Bi2Ge2S5 (P-3m1, No. 164) was studied in r2SCAN+SOC (remark: The undoped crystal's own electrons and holes change the coefficient by 10 μV/K or more up to 10¹⁹ per cm³ at 600 K and up to 10²⁰ at 900 K, and the second set's often at heavier doping and lower temperature too. Those values hang on the gap, and on giving electrons and holes the same relaxation time. r2SCAN usually makes a gap too narrow. HSE06 gives these bands a gap of 0.62 eV), where its undoped c-axis Seebeck coefficient at room temperature equals 610 μV/K, its undoped c-axis Seebeck coefficient at 600 K equals 476 μV/K and its undoped c-axis Seebeck coefficient at 900 K equals 384 μV/K.